1. 1:2 ordered perovskite Ba3MgNb2O9 (11-20)/tetragonal HfO2 (100) junction: r2SCAN+rVV10 work of separation 1.72 J/m², shortest distance across 2.00 Å, interface dipole 0.432 eV
2. tetragonal MgF2 (110)/fluorite CaF2 (110) junction, coincidence cell 3: r2SCAN+rVV10 work of separation 0.839 J/m², shortest distance across 1.93 Å, interface dipole 1.91 eV
3. orthorhombic Rh2O3 (100)/trigonal Rb2PtC2 (10-10) junction: r2SCAN+rVV10 work of separation 0.59 J/m², shortest distance across 2.71 Å, interface dipole 2.16 eV
4. cubic BaS (100)/tetragonal CdZnTe2 (100) [zincblende (110)] junction, coincidence cell 2: r2SCAN+rVV10 work of separation 0.349 J/m², shortest distance across 2.69 Å, interface dipole -1.51 eV
5. orthorhombic SrRuO3 (100)/perovskite YCrO3 (001) junction: r2SCAN+rVV10 (remark: this method failed a lab check: work of separation) work of separation 3.69 J/m²
6. BL TaNiTe2: r2SCAN+rVV10 (remark: this method failed a lab check: work of separation) work of separation 0.386 J/m²
7. hexagonal Tm (10-10)/tetragonal Nb5Se4 (110) junction: r2SCAN+rVV10 work of separation 2.05 J/m², shortest distance across 2.62 Å, contact potential -0.19 eV
8. orthorhombic CaZrO3 (100)/cubic GaN (110) junction: r2SCAN+rVV10 work of separation 1.75 J/m², shortest distance across 1.92 Å, interface dipole -1.11 eV
9. tetragonal CoPt (101)/orthorhombic Cu3Sn (100) junction: r2SCAN+rVV10 work of separation 3.40 J/m², shortest distance across 2.61 Å, contact potential 0.25 eV
10. cubic SiGe (110)/cubic Si (100) junction, coincidence cell 4: r2SCAN+rVV10 work of separation 2.26 J/m², shortest distance across 2.34 Å, interface dipole -0.0882 eV
11. SiO2 (101) (P41212)/hexagonal WSe2 (0001) junction: r2SCAN+rVV10 work of separation 0.344 J/m², shortest distance across 2.66 Å, interface dipole 2.05 eV
12. anti-rutile-type Ti2N (111)/Mo (110) interface: r2SCAN+rVV10 work of separation 3.74 J/m², work of adhesion (at most twice the metal's surface energy) 3.74 J/m², contact angle 83.8 degrees, spacing 2.12 Å